{"compound": "Ba₂ZnNiO₅", "space_group": "Amm2", "method": "r²SCAN+U", "shear elastic modulus [GPa]": 46, "elastic modulus (E) [GPa]": 117}
{"compound": "VCr₂Si", "space_group": "Ama2", "method": "r²SCAN", "shear elastic modulus [GPa]": 156, "elastic modulus (E) [GPa]": 370, "Poisson's ratio σ": 0.19, "D_calc [g cm⁻³]": 6.46, "modulus of hydrostatic compression [GPa]": 197, "universal anisotropy index A^U": 0.04}